Computed values

CaTi5O11 (Pnma) by r2SCAN meta-GGA -> C11 283 GPa, C12 120 GPa, C13 139 GPa, C22 275 GPa, C23 111 GPa, C33 302 GPa
tetragonal Zn₂PdNi (P4/mmm) by r2SCAN meta-GGA -> C11 234 GPa, C12 111 GPa, C13 148 GPa, C33 195 GPa, C44 102 GPa, C66 75.1 GPa
monoclinic NiCo₃B₄ (Pm) by r2SCAN meta-GGA -> C44 162 GPa, C55 138 GPa, C66 214 GPa, C15 8.1 GPa, C25 3.2 GPa, C35 -0.7 GPa
K2PrCl5 (Pnma) by r2SCAN+rVV10 -> C44 18.9 GPa, C55 10.1 GPa, C66 15.8 GPa
La5ScZn6 (Immm) by r2SCAN meta-GGA -> C11 88.8 GPa, C12 40.3 GPa, C13 22.6 GPa, C22 73.7 GPa, C23 41.3 GPa, C33 84.4 GPa
monoclinic C₁₅H₁₁N₃O₃ (Cc) by r2SCAN+rVV10 -> C44 7.8 GPa, C55 13.2 GPa, C66 3.7 GPa, C15 -17.4 GPa, C25 2.2 GPa, C35 -5.1 GPa
hexagonal GaVTaC (P6₃mc) by r2SCAN meta-GGA -> C11 343 GPa, C12 104 GPa, C13 138 GPa, C33 314 GPa, C44 150 GPa
C14H8ClCuN5O4 (Cc) by r2SCAN+rVV10 -> C11 23.6 GPa, C12 17.1 GPa, C13 12.2 GPa, C22 31.2 GPa, C23 16.0 GPa, C33 17.6 GPa
monoclinic Sn₃Pd₄Y (Pm) by r2SCAN meta-GGA -> C11 138 GPa, C12 105 GPa, C13 92.0 GPa, C22 174 GPa, C23 98.2 GPa, C33 130 GPa
orthorhombic In₄NiLa (Cmcm) by r2SCAN meta-GGA -> C11 120 GPa, C12 40.4 GPa, C13 61.1 GPa, C22 120 GPa, C23 47.1 GPa, C33 107 GPa
orthorhombic Ru₂BaGe₂ (Fddd) by r2SCAN meta-GGA -> C11 110 GPa, C12 70.8 GPa, C13 97.9 GPa, C22 186 GPa, C23 81.0 GPa, C33 174 GPa
rhombohedral V₄Cu₃CaO₁₂ (R3̄) by r2SCAN+U -> C15 -5.7 GPa
monoclinic In₂PtLa₈ (C2/m) by r2SCAN meta-GGA -> C11 59.2 GPa, C12 27.1 GPa, C13 32.9 GPa, C22 72.3 GPa, C23 31.1 GPa, C33 73.2 GPa
triclinic C₂₄H₃₈Br₂NiO₂P₂ (P1̄) by r2SCAN+rVV10 -> C45 -0.9 GPa, C46 -0.3 GPa, C56 1.1 GPa
Ba2AgZn (Amm2) by r2SCAN meta-GGA -> C11 31.9 GPa, C12 22.8 GPa, C13 20.0 GPa, C22 27.6 GPa, C23 14.2 GPa, C33 21.8 GPa
elpasolite-type AgKCs₂F₆ by r2SCAN meta-GGA -> C11 77.9 GPa, C12 16.7 GPa, C44 12.0 GPa
Fe2RhPt2 (C2/m) by r2SCAN meta-GGA -> C11 312 GPa, C12 212 GPa, C13 141 GPa, C22 292 GPa, C23 172 GPa, C33 349 GPa
WPdPt (Imm2) by r2SCAN meta-GGA -> C44 182 GPa, C55 84.2 GPa, C66 166 GPa
orthorhombic SnIr₂Ge (Pmmn) by r2SCAN meta-GGA -> C44 83.9 GPa, C55 29.3 GPa, C66 108 GPa
triclinic Au₂PdF₆ (P1̄) by r2SCAN+rVV10 -> C24 4.5 GPa, C25 -8.4 GPa, C26 0.4 GPa, C34 11.2 GPa, C35 -27.1 GPa, C36 -14.7 GPa
monoclinic CoMgSr₃O₆ (C2/c) by r2SCAN+U -> C44 64.6 GPa, C55 95.5 GPa, C66 62.9 GPa, C15 23.6 GPa, C25 -14.0 GPa, C35 -2.8 GPa
vivianite-type Ni₃(PO₄)₂·8H₂O by r2SCAN+U+rVV10 -> C11 116 GPa, C12 23.9 GPa, C13 63.1 GPa, C22 71.0 GPa, C23 31.3 GPa, C33 139 GPa
Mg2AuGa2 (C2/m) by r2SCAN meta-GGA -> C11 123 GPa, C12 57.9 GPa, C13 55.3 GPa, C22 69.3 GPa, C23 74.8 GPa, C33 82.5 GPa
monoclinic VNi₂Te₂Se (P2₁/m) by r2SCAN+rVV10 -> C11 33.9 GPa, C12 22.2 GPa, C13 18.5 GPa, C22 80.5 GPa, C23 29.0 GPa, C33 81.9 GPa